Calculated properties

Calculations on the (010) surface of Al2PSb (Pmc21) (14.2 Å film) with HSE06 yield a surface EA of 3.92 eV.
With HSE06, we obtain for a (1 0 0)-oriented surface of melilite-type Be₂F₇LiNa₂ (outermost layer F, subsurface BeF, from the bulk band edges) a surface EA of 0.56 eV.